DFT results

[r²SCAN] La₂AgAs₂S in C2/m, no. 12: unit-cell volume (Z = 4) = 610.1 Å³
[PET-OMAD-S+D3(BJ) (machine-learned potential)] Cu₂InGaSe₄ in I4̄, no. 82: cell volume V (16 atoms) = 352.2 Å³, volume per atom = 22.01 Å³
[PET-OMAD-S (machine-learned potential)] AuPO₄ in C2/c, no. 15 (remark: doubtful: it relaxed to a cell whose proportions differ from the given one's by over 8%): unit cell volume (24 atoms) = 349.7 Å³, volume per atom = 14.57 Å³
[LDA] PtSnO in P3m1: unit cell volume = 46.13 Å³, number of atoms in the cell = 3
[MACE-MPA-0 (machine-learned potential)] K₂RuO₂F₄ in C2/m, no. 12: unit cell volume (Z = 2) = 292.7 Å³, volume per atom = 16.26 Å³
[r²SCAN] Zn₃GaAl₄ in R3m, no. 160: unit cell volume (hexagonal axes) = 372.7 Å³, number of atoms in the cell = 24
[r²SCAN] ZnV2O6 in R3: unit cell volume (hexagonal axes, 27 atoms) = 292.1 Å³, volume per atom = 10.82 Å³
[GGA-PBE] CrRu₂Ir₅ in Cmmm, no. 65: conventional cell volume = 224.3 Å³, number of formula units Z = 2
[LDA] Nb2Os in P-3m1: conventional cell volume (Z = 2) = 95.66 Å³, volume per atom = 15.94 Å³
[LDA] V2C in P-3m1: cell volume = 30.97 Å³, number of formula units Z = 1
[r²SCAN] MgCdZn₂O₄ in P4mm, no. 99: cell volume V = 108.0 Å³, number of atoms in the cell = 8
[SevenNet-l3i5 (machine-learned potential)] ScGa₃N₄ in Pm3̄m, no. 221: cell volume = 83.01 Å³, number of atoms in the cell = 8, volume per atom = 10.38 Å³